Within r²SCAN, Ag₂PdF₅ (C2/c) is found to have a vibrational Helmholtz free energy at 50 K of 39 meV per atom, a vibrational Helmholtz free energy at 100 K of 34 meV per atom, a vibrational Helmholtz free energy at 200 K of 15 meV per atom, a vibrational Helmholtz free energy at 298 K of -14 meV per atom, a vibrational Helmholtz free energy at 600 K of -144 meV per atom and a vibrational Helmholtz free energy at 1000 K of -375 meV per atom.
The (0001) surface plane of AlSb₃ (P3m1) was studied in r²SCAN+rVV10 (remark: may be polar), where its γ_surf equals 0.49 J m⁻².
Within r²SCAN, La9Sn3N2 (P-3m1) is found to have an EFG asymmetry (N) of 0.00.
Within r²SCAN, ScMgRuPd (P4mm) is found to have a n(Sc 3d) per atom summed over filled states of 1.8, a mean energy of the filled scandium 3d states measured from the Fermi level of -1.91 eV, a n(Ru 4d) per atom summed over filled states of 7.8, a mean energy of the filled ruthenium 4d states measured from the Fermi level of -1.45 eV, a n(Pd 4d) per atom summed over filled states of 9.5 and a mean energy of the filled palladium 4d states measured from the Fermi level of -3.18 eV.
Within r²SCAN, Sr₃YIrO₆ (R3̄c) (T = 300 K) is found to have a lattice thermal conductivity (kL) of 5.4 W/m-K, a lattice thermal conductivity κ_pure of isotopically pure material of 5.4 W/m-K, a κL at 100 nm grain size of 4.0 W/m-K, a lattice thermal diffusivity αL of 2.2 mm²/s, an isochoric heat capacity Cv of 2.42 MJ/(m³ K) and a Cv-weighted anharmonic phonon linewidth as % of frequency of 1.8.
Within r²SCAN+rVV10, ilmenite-type CaSnO₃(011̄2)/monoclinic V₂O₅(001) is found to have an interface separation energy of 0.35 J m⁻², a minimum distance across the interface d_min of 2.37 Å and a potential step due to the interface dipole of -1.43 eV.
Within r²SCAN+rVV10, Rb₃Y₃ZrTe₈ (R3̄m) is found to have a Bader volume averaged over Rb sites of 29.9 Å³, a Bader volume averaged over Y sites of 16.4 Å³, a Bader volume averaged over Zr sites of 15.6 Å³ and a Bader volume averaged over Te sites of 49.3 Å³.
Ga4AlSb5 (Imm2) was studied in r²SCAN+rVV10, where its calculated density equals 5.31 g/cm3, its E_compound − E_competing phases equals 1 meV per atom and its crystal binding energy relative to isolated atoms equals 3.20 eV per atom.
Within r²SCAN, V₅Mn₄Cu (P4/mmm) (pressure: 6 GPa) is found to have a (V − V0)/V0 of -2.330 %.
Within HSE06 with spin–orbit coupling, Sr₂Sn (Pnma) is found to have an intrinsic carrier concentration ni at T = 300 K of 1.2e+14 per cm³, an intrinsic carrier concentration ni at T = 600 K of 1.1e+17 per cm³ and an intrinsic carrier concentration ni at T = 900 K of 1.9e+18 per cm³.
Mg3Rh2Cu (Cmmm) was studied in PET-OMat-S (machine-learned potential), where its lowest optical-branch frequency at the BZ center (negative for an imaginary mode) equals 80.61 cm-1.
A lithium vacancy (V(Li)) in Li₇NbO₆ (R3) (Wyckoff site 9b, x = 0.02, y = 0.73, z = 0.56, growth conditions minimizing the defect formation energy) was studied in r²SCAN with HSE06 band edges (remark: further charges may be stable; The perfect crystal gains by a distortion that a defect or a carrier set off in another calculation, so it is probably unstable at 0 K, and these numbers are for the undistorted form), where its defect formation energy at the valence band maximum (q = 0) equals 1.25 eV and its defect formation energy at the valence band maximum (q = -1) equals 2.64 eV.
Within r²SCAN, LaPd₆Zn (P4/mmm) is found to have a formation energy per atom of -0.54 eV per atom.
ordered Cd₀.₈Zn₀.₂S₀.₆Se₀.₄ (R3m) was studied in TM, where its atomic volume equals 25.2 Å^3/atom.
ScNiIr (Imma) was studied in r²SCAN, where its minimum Ni–Ni interatomic distance equals 2.41 Å, its shortest Ni–Ir distance equals 2.51 Å and its shortest Sc–Ir distance equals 2.87 Å.
Fm-3m TiN(100) on I-42d CuInTe2(001) was studied in r²SCAN+rVV10 (remark: this method failed a lab check: work of separation), where its interface separation energy equals 0.768 J m⁻².